Simulation summary

SrPtZn2Si (space group I4mm) | PET-OMAD-S (machine-learned potential) | lowest optical phonon at the zone centre (negative if imaginary) 88.43 cm⁻¹
TiV2 (space group Fd-3m) | PET-OMat-S (machine-learned potential) | lowest optical phonon at the zone centre (negative if imaginary) 51.78 cm⁻¹
Cd2Ba2AsSbF2 (space group P4mm, no. 99) | PET-MAD-S 1.6 (machine-learned potential) (remark: without LO-TO splitting) | top optical phonon 234 cm⁻¹
W3Ta4Ti2 (space group P-3m1, no. 164) | DFT (r2SCAN) | states at the Fermi level 0.88 per eV per atom
V12As7 (space group P-6) | DFT (r2SCAN) | calculated band gap 0.00 eV
ScZr2Ga2 (space group P4/mbm) | DFT (r2SCAN) | volume 20.0 Å³ per atom
SbAs9Cl26 (space group P1), gap: HSE06, wavelength: 589, thickness: 500 | an independent-particle absorption spectrum (r2SCAN, shifted to HSE06's gap) | calculated height of the onset of absorption above the band gap 0.00 eV | refractive index at 589 nm 2.18 | birefringence at 589 nm 0.619
SrPd2F8 (space group C2/m) | r2SCAN and HSE06 | highest polar longitudinal frequency 658 cm-1